Simulation summary

non-crystalline IGO (In:Ga = 78:22) by r2SCAN+rVV10 (remark: a learned potential made the glass) => S_vib(300 K) 2.63 k_B per atom, ZPVE 62.0 meV per atom
non-crystalline arsenic-selenium (17 at.% As and 83 at.% Se) by r2SCAN+rVV10 (remark: a learned potential made the glass) => S_vib(300 K) 5.28 k_B per atom, ZPVE 24.8 meV per atom
amorphous Ge7S55Te38 by r2SCAN+rVV10 (remark: a learned potential made the glass) => S_vib(300 K) 4.73 k_B per atom, ZPVE 31.9 meV per atom
amorphous zirconium-titanium-silicon (62 at.% Zr, 12 at.% Ti and 26 at.% Si) by r²SCAN (remark: a learned potential made the glass) => S_vib(300 K) 3.86 k_B per atom, ZPVE 34.4 meV per atom
non-crystalline Zr₂₄.₆Al₁₅.₇O₃₃.₄N₂₆.₃ by r2SCAN+rVV10 (remark: a learned potential made the glass) => S_vib(300 K) 2.01 k_B per atom, ZPVE 76.9 meV per atom
non-crystalline germanium-sulfur (41 at.% Ge and 59 at.% S) by r2SCAN+rVV10 (remark: a learned potential made the glass) => S_vib(300 K) 3.84 k_B per atom, ZPVE 39.2 meV per atom
amorphous Ti48La35Hf17 oxide by r2SCAN+rVV10 (remark: a learned potential made the glass) => S_vib(300 K) 2.48 k_B per atom, ZPVE 66.3 meV per atom
non-crystalline B₂₈.₁Zr₆.₈Al₅.₅Si₂.₁O₃₅.₆N₂₁.₈ by r2SCAN+rVV10 (remark: a learned potential made the glass) => S_vib(300 K) 1.49 k_B per atom, ZPVE 117 meV per atom
non-crystalline Sn₁₉.₈Ga₁₀.₅Al₅.₈O₆₄ by r2SCAN+rVV10 (remark: a learned potential made the glass) => S_vib(300 K) 2.21 k_B per atom, ZPVE 72.8 meV per atom
non-crystalline Hf₁₈.₈La₁₃.₄Al₄O₆₃.₈ by r2SCAN+rVV10 (remark: a learned potential made the glass) => S_vib(300 K) 2.66 k_B per atom, ZPVE 63.0 meV per atom
amorphous Si oxynitride with 87% N by r2SCAN+rVV10 (remark: a learned potential made the glass) => S_vib(300 K) 1.20 k_B per atom, ZPVE 111 meV per atom
non-crystalline Al₁₈.₆Ti₁₇.₉O₆₃.₆ by r2SCAN+rVV10 (remark: a learned potential made the glass) => S_vib(300 K) 1.78 k_B per atom, ZPVE 82.9 meV per atom
amorphous Ge20Se48Te32 by r2SCAN+rVV10 (remark: a learned potential made the glass) => S_vib(300 K) 5.30 k_B per atom, ZPVE 24.3 meV per atom
non-crystalline Zn₃₄.₄Sn₈.₁Ga₂.₇O₅₄.₈ by r2SCAN+rVV10 (remark: a learned potential made the glass) => S_vib(300 K) 2.72 k_B per atom, ZPVE 60.7 meV per atom
amorphous Ni50W33B17 by r²SCAN (remark: a learned potential made the glass) => S_vib(300 K) 3.45 k_B per atom, ZPVE 43.7 meV per atom
non-crystalline B₁₉.₈Si₁₆.₈O₆₃.₄ by r2SCAN+rVV10 (remark: a learned potential made the glass) => S_vib(300 K) 1.68 k_B per atom, ZPVE 118 meV per atom
amorphous Zr56B25Ir14Si5 by r²SCAN (remark: a learned potential made the glass) => S_vib(300 K) 3.55 k_B per atom, ZPVE 44.9 meV per atom
non-crystalline Zr₁₇Ti₁₃.₂La₃.₇O₆₆ by r2SCAN+rVV10 (remark: a learned potential made the glass) => S_vib(300 K) 2.25 k_B per atom, ZPVE 69.5 meV per atom
non-crystalline silicon-tellurium (33 at.% Si and 67 at.% Te) by r2SCAN+rVV10 (remark: a learned potential made the glass) => S_vib(300 K) 4.96 k_B per atom, ZPVE 31.0 meV per atom
amorphous As27Si23Se50 by r2SCAN+rVV10 (remark: a learned potential made the glass) => S_vib(300 K) 4.29 k_B per atom, ZPVE 36.2 meV per atom
amorphous nickel-aluminum-phosphorus (82 at.% Ni, 5 at.% Al and 13 at.% P) by r²SCAN (remark: a learned potential made the glass) => S_vib(300 K) 3.49 k_B per atom, ZPVE 39.3 meV per atom
non-crystalline Al₃₇.₆Zr₂O₆₀.₄ by r2SCAN+rVV10 (remark: a learned potential made the glass) => S_vib(300 K) 1.58 k_B per atom, ZPVE 90.2 meV per atom
amorphous In54Sn32Ga14 oxide by r2SCAN+rVV10 (remark: a learned potential made the glass) => S_vib(300 K) 2.53 k_B per atom, ZPVE 64.7 meV per atom
amorphous Al86Hf14 oxide by r2SCAN+rVV10 (remark: a learned potential made the glass) => S_vib(300 K) 1.68 k_B per atom, ZPVE 87.7 meV per atom